Formula & Symmetry & Case & Method & Remark & Calculated band gap [eV] \\
\hline
rhombohedral Tb7FeI12 & R-3, rhombohedral & - & HSE06 & 4f levels left out & 0.41 \\
tetragonal W4Ru3Co & I4/mmm, tetragonal & on the lattice of Ta4Ru3Co & PBEsol+DMFT & - & 0.00 \\
orthorhombic Zn2(TeO3)Br2 & Pccn, orthorhombic & - & HSE06 & - & 4.55 \\
AlSiP3 & Pnma & - & r²SCAN+rVV10 & - & 0.24 \\
monoclinic Sb3AsS6 & P2_1/m, monoclinic & - & HSE06+D3(BJ) & - & 0.73 \\
triclinic C12H17NO3S & P-1, triclinic & - & HSE06 & - & 4.93 \\
monoclinic Sr4BiSbBr2 & P2/m, monoclinic & 1 + 1 superlattice & mBEEF & - & 1.46 \\
Rb3Na2I3Cl2 & I4/mmm & - & HSE06 & - & 4.74 \\